Computed values

Na2CdTeS [P3m1]; r2SCAN+rVV10; volume 26 Å³/atom